compound; space group; functional; remark; result
Mo₂N; P6₃/mmc; revTPSS; -; "unit cell volume (6 atoms) 72.03 Å³; volume per atom 12.01 Å³"
NdCoAuSi₃; P6̄m2; DFT (PBE); not the ground state; conventional cell volume (6 atoms) 99.43 Å³
K₂SnI₆; Fm3̄m; DFT (PBEsol); -; cell volume (Z = 4) 1483 Å³
V; Pm-3n; BEEF-vdW; -; unit cell volume (8 atoms) 109.8 Å³
Be3SeTe2; Cc; DFT (PBEsol); -; "unit-cell volume 486.6 Å³; number of atoms in the cell 24; volume per atom 20.28 Å³"
Ni₇O₈; Fm3̄m; r2SCAN meta-GGA; -; "cell volume 562.8 Å³; number of formula units Z 4"
Sc₃ZrGe₂C₂; P3m1; r2SCAN meta-GGA; -; "volume of the conventional unit cell 132.8 Å³; number of atoms in the cell 8"
TaNbGe; P6̄2m; r2SCAN meta-GGA; -; "unit-cell volume (9 atoms) 152.8 Å³; volume per atom 16.98 Å³"
Li2YScSe4; P2/m; DFT-LDA; -; conventional cell volume (8 atoms) 163.1 Å³
Mn2Co3Si2; Immm; r2SCAN meta-GGA; -; "unit cell volume 168.3 Å³; number of atoms in the cell 14"
ZnV₂O₆; Amm2; OFR2; -; "unit cell volume 266.1 Å³; number of formula units Z 2; volume per atom 14.78 Å³"
Sc₁₀As₃Se₃; P6̄2m; r2SCAN meta-GGA; -; cell volume (Z = 1) 308.8 Å³
HoMgCd; P-62m; r2SCAN meta-GGA; -; "volume of the unit cell 220.4 Å³; number of formula units Z 3; volume per atom 24.49 Å³"
NiSiP₂; P4̄m2; DFT (PBEsol); -; "unit-cell volume 65.93 Å³; number of atoms in the cell 4"
TiSiO₄; P4̄2₁m; MACE-MPA-0+D3(BJ) (machine-learned potential); -; "conventional cell volume 108.6 Å³; number of atoms in the cell 12"
CuHg2AlS4; I-4; PET-MAD-S 1.6 (machine-learned potential); -; "cell volume V 349.8 Å³; number of atoms in the cell 16"
luzonite-type InGa3P4; P-43m; r2SCANh; -; conventional cell volume (8 atoms) 171.4 Å³
Sr₄IrAu; P4/mmm; BLYP; -; unit cell volume (Z = 1) 212.7 Å³
CsBiS2; C2/c; r2SCAN meta-GGA; -; "unit cell volume 611.5 Å³; number of atoms in the cell 16; volume per atom 38.22 Å³"
monoclinic CuO; C2/c; r2SCAN+U; -; unit cell volume (8 atoms) 84.88 Å³
AlGeSe; C2/m; r2SCAN+rVV10; -; "cell volume 290.6 Å³; number of formula units Z 4"
AuZn₃; Pm3̄m; PW91; -; "unit cell volume 60.98 Å³; number of formula units Z 1"
RhNi₂Pt₂; C2/m; DFT (PBEsol); -; "unit cell volume 130.0 Å³; number of atoms in the cell 10"
Ca₈Te₃SeH₈; C2/m; DFT (PBEsol); -; unit cell volume (Z = 2) 712.4 Å³
AgHTa₂O₆; R3; SevenNet-l3i5 (machine-learned potential); -; "cell volume (hexagonal axes) 388.4 Å³; number of atoms in the cell 30"
Hf₂Ta₂CN; Cmmm; HSE06 hybrid DFT; -; "conventional cell volume 176.2 Å³; number of formula units Z 2"
MgBe2P2; P-3m1; r2SCAN meta-GGA; -; "unit cell volume (5 atoms) 71.35 Å³; volume per atom 14.27 Å³"
Na₂LaCeF₈; I4̄m2; r2SCAN+U; -; "cell volume (24 atoms) 356.6 Å³; volume per atom 14.86 Å³"
Co₅Mn₃O₁₆; Cm; r2SCAN+U; -; "unit cell volume 461.8 Å³; number of formula units Z 2; volume per atom 9.620 Å³"
Ba₂Sr₄Bi₃O₂; I4/mmm; WC; -; "unit cell volume 701.8 Å³; number of formula units Z 2"
CoCuAs₄; P1̄; DFT (PBE); -; "unit-cell volume 106.5 Å³; number of atoms in the cell 6; volume per atom 17.74 Å³"
WReO6; P4/mmm; PET-MAD-S 1.6 (machine-learned potential); -; "volume of the unit cell 107.3 Å³; number of formula units Z 1"